formula	symmetry	functional	volume of the unit cell [Å³]	number of formula units Z
In2Al3As4Bi	I-4m2	HSE06	533.1	2
WS8Cl6	P-1	r2SCAN+rVV10	753.6	2